We ran r²SCAN on BaMg7O8 [P-6m2] and found that its conduction-band effective mass is 0.31 m₀.
We ran r2SCAN with spin–orbit coupling on valence-band holes in indium sesquiselenide [Cc] (remark: The undoped crystal's own electrons and holes change the coefficient by 10 μV/K or more up to 10¹⁸ per cm³ at 900 K, and the second set's often at heavier doping and lower temperature too. Those values hang on the gap, and on giving electrons and holes the same relaxation time. r2SCAN usually makes a gap too narrow. HSE06 gives these bands a gap of 1.43 eV) and found that its (S²σ/τ)_max at room temperature is 7.1 ×10¹⁰ W/(m K² s), its (S²σ/τ)_max at T = 600 K is 18 ×10¹⁰ W/(m K² s) and its (S²σ/τ)_max at T = 900 K is 25 ×10¹⁰ W/(m K² s).
When SrFeF6 [P-1] is calculated with r2SCAN+U, the bulk elastic modulus is 30 GPa.
We ran r2SCAN+rVV10 on Y4Se5S [C2/m] and found that its formation enthalpy is -2.1 eV atom⁻¹.
We ran HSE06 on KCa4(BO3)3 [Ama2] and found that its calculated smallest direct band-gap energy E_g,dir is 6.51 eV and its bandgap calculated with spin–orbit coupling (SOC) is 6.49 eV.
When Co2Si(P2O7)2 [C2/c] (600 K) is calculated with r2SCAN+U, the upper cut-off frequency enclosing 50% of the integrated spectral thermal conductivity κ(ω) is 61 cm⁻¹ and the upper cut-off frequency enclosing 90% of the integrated spectral thermal conductivity κ(ω) is 515 cm⁻¹.
When calcium neptunate [C2/m] is calculated with r2SCAN+rVV10, the crystal density is 7.51 g/cc, the signed distance to the hull of all other phases (positive above) is -69 meV atom⁻¹ and the cohesion energy is 6.36 eV atom⁻¹.
When Sr3LaFe2O8 [Amm2] is calculated with r2SCAN+U, the average partial charge on strontium by Bader partitioning is 1.59 e, the average partial charge on lanthanum by Bader partitioning is 2.11 e, the average partial charge on iron by Bader partitioning is 1.92 e and the average partial charge on oxygen by Bader partitioning is -1.34 e.
We ran DD-RSH-CAM on Li_Zn in zinc monoselenide (remark: further charges may be stable) and found that its charge-state transition level (-/+) referenced to the VBM is 0.29 eV and its charge-state transition level (-/+) under the CBM is 2.77 eV.
We ran r2SCAN+rVV10 on La3CuSiSe7 [P6_3] and found that its constant-volume specific heat (Cv, 298 K) is 0.266 kJ/(kg K).
When Sr2SnTiO6 [P4/mmm] is calculated with GGA-PBEsol, the V/N is 13 Å3/atom.
We ran r²SCAN on LaPd4Ga6 [P-6m2] and found that its per-atom electron population of the occupied Ga(4s) states is 1.1, its Ga 4s-band center vs. E_F (occupied states) is -6.49 eV, its per-atom electron population of the occupied Ga(4p) states is 2.0 and its Ga 4p-band center vs. E_F (occupied states) is -3.63 eV.
When Sb_i in ZnSiSb2 [I-42d] (at the chemical potential limit most favorable to the defect) is calculated with r2SCAN+rVV10 with HSE06 band edges, the ΔH_f (E_F = E_VBM + E_g/2) is 3.13 eV.
We ran r²SCAN on CuAuGa [P4_2/mmc] and found that its avg. Bader vol. (Cu) is 11.5 Å^3, its avg. Bader vol. (Au) is 24.3 Å^3 and its avg. Bader vol. (Ga) is 15.7 Å^3.
We ran r²SCAN on Ba6Au2As [Pnnm] and found that its V_zz(As) is 0.35 ×10²¹ V/m², its As quadrupolar asymmetry parameter η_Q is 0.64, its As quadrupolar coupling constant C_Q (absolute value) is 2.65 MHz and its highest-frequency As NQR line is 1.41 MHz.
When a Bi3Se4(0001) (R-3m)/GaO2H(100) (Pnma) stack is calculated with r2SCAN+rVV10 (remark: this method failed a lab check: work of separation), the separation work is 0.229 J m⁻².